strontium vanadium oxide (SrV₄O₉) (P4/n) by r2SCAN+U => formation energy -2.65 eV/atom
barium strontium iron sulfide (BaSrFe₂S₆) (Fm3̄m) by DFT-PBEsol => elastic constant C44 23.16 GPa, largest spin moment on one atom 2.620 μB, Poisson's ratio (Hill average) 0.350, longitudinal speed of sound in a polycrystal 4.861 km/s, transverse speed of sound in a polycrystal 2.332 km/s, elastic Debye temperature 290.2 K